{"formula": "lithium yttrium tetrafluoride", "sg": "I4_1/a, no. 88", "case": "(1 0 1) surface", "xc": "DFT (r2SCAN)", "surface energy [J/m²]": 0.69}
{"formula": "C13H15AlN2", "sg": "P-1, no. 2", "xc": "r²SCAN+rVV10", "gap slope with pressure [meV/GPa]": 17.6, "theoretical gap slope with log volume [eV]": -0.18, "theoretical least direct gap slope with log volume [eV]": -0.21, "hydrostatic bulk modulus [GPa]": 10.5}
{"formula": "RhSn", "sg": "P213", "case": "holes", "xc": "r²SCAN+SOC", "remark": "The undoped crystal's own electrons and holes change the coefficient by 10 μV/K or more up to 10²¹ per cm³ at 300 K, up to 10²¹ at 600 K and up to 10²¹ at 900 K, and the second set's often at heavier doping and lower temperature too. Those values hang on the overlap, and on giving electrons and holes the same relaxation time. HSE06 gives these bands no gap", "Seebeck coefficient at 900 K (doping 1e+18 per cm³) [μV/K]": 30, "Seebeck coefficient at 900 K (doping 1e+19 per cm³) [μV/K]": 30, "Seebeck coefficient at 900 K (doping 1e+20 per cm³) [μV/K]": 33, "Seebeck coefficient at 900 K (doping 1e+21 per cm³) [μV/K]": 50}
{"formula": "C12H10N10Zn", "sg": "P-1, no. 2", "xc": "r²SCAN+SOC", "valence spin splitting [meV]": 0.00, "valence spin splitting coefficient α [eV Å]": 0.00, "conduction spin splitting [meV]": 0.00, "conduction spin splitting coefficient α [eV Å]": 0.00}
{"formula": "monoclinic gallium sesquiselenide", "case": "electrons as charge carriers", "xc": "HSE06+SOC", "highest power factor over relaxation time (with a coefficient of at least 100 microvolt per K, 300 K) [×10¹⁰ W/(m K² s)]": 1.7, "highest power factor over relaxation time (with a coefficient of at least 100 microvolt per K, 600 K) [×10¹⁰ W/(m K² s)]": 16}
{"formula": "Ir2Si3Y3", "sg": "Cmcm, no. 63", "xc": "DFT (r2SCAN)", "mean Bader basin volume (Y) [Å³]": 15.2, "mean Bader basin volume (Ir) [Å³]": 24.9, "mean Bader basin volume (Si) [Å³]": 18.9}
{"formula": "rock salt chromium(III) nitride", "sg": "Fm-3m, no. 225", "case": "Si substitutional on Cr, 1 out of 16", "xc": "DFT (r2SCAN)", "remark": "not the ground state", "density of states within about 0.4 eV of the Fermi level [states/eV per atom]": 0.202, "spin polarisation near the Fermi level [%]": 45.79, "largest spin moment on one atom [μB]": 2.918}
{"formula": "B3HfNi", "sg": "Cmcm, no. 63", "xc": "DFT (r2SCAN)", "states at the Fermi level [per eV per atom]": 0.27}
{"formula": "AsOSbSr4", "sg": "I4mm, no. 107", "case": "As on the O site", "xc": "r²SCAN+rVV10 with HSE06 band edges", "transition level above valence band (+2/+1) [eV]": 0.12, "transition level below conduction band (+2/+1) [eV]": 1.62, "transition level above valence band (+1/0) [eV]": 0.47, "transition level below conduction band (+1/0) [eV]": 1.27, "transition level above valence band (0/-1) [eV]": 1.55}
{"formula": "GaInN6Sc4", "sg": "Cm, no. 8", "xc": "DFT (PBEsol)", "bulk modulus [GPa]": 161}
{"formula": "AsCuLa", "sg": "P6_3/mmc, no. 194", "xc": "DFT (r2SCAN)", "formation energy [eV per atom]": -1.06}
{"formula": "Al2O5Sr2", "sg": "Ima2, no. 46", "case": "(1 1 0) surface, half a plane of Al termination above SrO", "xc": "DFT (r2SCAN)", "mean surface energy [J/m²]": 1.17, "empty surface states below conduction bottom [eV]": 1.00, "mean tensile surface stress averaged over directions [N/m]": -0.2}